## CuAl (Pm)
r²SCAN results
cell volume: 105.9 Å³
number of atoms in the cell: 8

## Rb2SnI6 (Fm-3m)
LDA results
unit cell volume (Z = 4): 1439 Å³

## CdRhNiIn (F-43m)
r²SCAN results
unit cell volume: 251.0 Å³
number of atoms in the cell: 16
volume per atom: 15.69 Å³

## CaPb2 (P63/mmc)
optB88-vdW results
unit-cell volume: 203.6 Å³
number of formula units Z: 2

## TaSiP (P4/nmm)
r²SCAN results
unit cell volume (6 atoms): 90.49 Å³

## Ag2AuZn2 (Immm)
r²SCAN results
cell volume V (10 atoms): 166.2 Å³

## V9Au2Al (Pmmm)
r²SCAN results
volume of the conventional unit cell: 344.6 Å³
number of atoms in the cell: 24

## K2Mg3Ga3 (R3m)
PW91 results
volume of the unit cell (hexagonal axes, 24 atoms): 593.7 Å³

## C5N4 (R3c)
r²SCAN+D3(BJ) results
conventional cell volume (hexagonal axes): 745.2 Å³
number of atoms in the cell: 54

## Ti8MoBi2 (C2/m)
r²SCAN results
unit-cell volume (Z = 2): 410.1 Å³

## CsRb2As (P63/mmc)
r²SCAN+rVV10 results
unit cell volume (Z = 2): 352.1 Å³
volume per atom: 44.01 Å³

## ZrTa3C4 (P21/m)
PBE results
unit cell volume: 185.6 Å³
number of formula units Z: 2

## Rb3AsF6 (R3)
r²SCAN results
unit cell volume (hexagonal axes, Z = 3): 589.2 Å³

## CuCl (copper(I) chloride) (Pm-3m)
PET-MAD-S 1.6+D3(BJ) (machine-learned potential) results
unit cell volume (Z = 1): 31.23 Å³

## Ag2P2O7 (C2/m)
HSE06 results
cell volume: 286.6 Å³
number of formula units Z: 2

## TiGeSi (Pmc21)
PBEsol results
unit-cell volume (12 atoms): 180.8 Å³

## RbIBr2 (rubidium dibromoiodide) (R-3m)
LDA results
volume of the conventional unit cell (hexagonal axes): 586.7 Å³
number of atoms in the cell: 12
volume per atom: 48.90 Å³

## IrCu (P-6m2)
PBE results
unit cell volume: 27.12 Å³
number of atoms in the cell: 2

## PtNi2Zn (I-4m2)
HSE06 results
volume of the unit cell: 102.7 Å³
number of atoms in the cell: 8

## La5Co (C2/m)
r²SCAN results
cell volume (12 atoms): 392.3 Å³

## In4AuSb5 (R3m)
PBE results
unit-cell volume (hexagonal axes, 30 atoms): 1050 Å³

## Ge2SiN4 (Pm)
MACE-MPA-0 (machine-learned potential) results
unit cell volume (14 atoms): 167.1 Å³
volume per atom: 11.93 Å³

## Ba2SrCaTe4 (P2/m)
r²SCAN results
volume of the unit cell: 315.7 Å³
number of formula units Z: 1
volume per atom: 39.46 Å³

## CaAl2O4 (monocalcium aluminate) (P21/m)
r²SCAN+rVV10 results
conventional cell volume: 143.6 Å³
number of formula units Z: 2